Computed values

Formula & Symmetry & Functional & Result \\
\hline
In$_{4}$Hf$_{2}$Y & I4/mmm & r2SCAN & Y 4d electron count per atom (filled states) 2.0; normalized first moment of the occupied Y 4d projected density of states about E$_{F}$ -1.78 eV; Hf 5d electron count per atom (filled states) 3.1; normalized first moment of the occupied Hf 5d projected density of states about E$_{F}$ -1.73 eV; In 5s electron count per atom (filled states) 1.0; normalized first moment of the occupied In 5s projected density of states about E$_{F}$ -6.11 eV \\
CoCaTeO$_{5}$ & C2/c & r2SCAN+U & magnetization M 0.00 Bohr magnetons per atom \\